[DFT (r2SCAN)] AuSi (C2/m): reflectivity for light of wavelength 450 nm = 50 %, reflectivity for light of wavelength 550 nm = 48 %, reflectivity for light of wavelength 633 nm = 45 %, reflectivity for light of wavelength 650 nm = 45 %
[r²SCAN+rVV10] C14 ScMn2 (P63/mmc): volume = 16.5 Å³/atom
[evGW0@PBEsol] chalcopyrite zinc silicon nitride, at 5 GPa: theoretical energy gap = 4.79 eV
[DFT (r2SCAN)] MAX-phase Mo2GaC, temperature: 600 K: median phonon MFP for thermal transport = 5.6 nm, median group speed of heat-conducting phonon modes = 2.5 km/s, median phonon scattering time for heat-carrying modes = 2.6 ps